r2SCAN meta-GGA run on Fe2NbPd [P4/mmm] finished: saturation magnetic polarisation J_s = 0.61 T, spin polarization at the Fermi level = -90 %
r2SCAN+rVV10 run on CaSbY [I4/mmm] finished: saturation magnetic polarisation J_s = 0.084 T, spin polarization at the Fermi level = -26 %
r2SCAN+rVV10 run on C10H8Cl2CuN2 [C2/c] finished: saturation magnetic polarisation J_s = 0.047 T
r2SCAN+U+rVV10 run on Cl5Cs3Fe [I4/mcm] finished: saturation magnetic polarisation J_s = 0.15 T
r2SCAN meta-GGA run on B2Co5Sc2Si [P4/mbm] finished: saturation magnetic polarisation J_s = 0.12 T, spin polarization at the Fermi level = 52 %
r2SCAN+U run on Cl6CsNa2Pu [R3] finished: saturation magnetic polarisation J_s = 0.19 T
r2SCAN meta-GGA run on Fe6Ga2C [P4/mmm] finished: saturation magnetic polarisation J_s = 0.61 T, spin polarization at the Fermi level = -8 %
r2SCAN meta-GGA run on Fe5Ga [C2/m] finished: saturation magnetic polarisation J_s = 2.05 T, spin polarization at the Fermi level = -18 %
r2SCAN+rVV10 run on Cs2NpPd2Se4 [C2/m] finished: saturation magnetic polarisation J_s = 0.13 T, spin polarization at the Fermi level = 5 %
r2SCAN+U+rVV10 run on MnSO4·5H2O [P-1] finished: saturation magnetic polarisation J_s = 0.32 T
r2SCAN meta-GGA run on As4Ca2Pd3Ti [P-4m2] finished: saturation magnetic polarisation J_s = 0.013 T, spin polarization at the Fermi level = 45 %
r2SCAN+rVV10 run on KPaPuS4 [Imma] finished: saturation magnetic polarisation J_s = 0.33 T
r2SCAN meta-GGA run on CoRh6Ga5 [Immm] finished: saturation magnetic polarisation J_s = 0.19 T, spin polarization at the Fermi level = -10 %
r2SCAN+U run on NiO18V11 [P1] finished: saturation magnetic polarisation J_s = 0.73 T, spin polarization at the Fermi level = 100 %
r2SCAN+U run on CrNa4O8V3 [C2/m] finished: saturation magnetic polarisation J_s = 0.070 T
r2SCAN meta-GGA run on Ti3NbAl2 [P-3m1] finished: saturation magnetic polarisation J_s = 0.013 T, spin polarization at the Fermi level = -9 %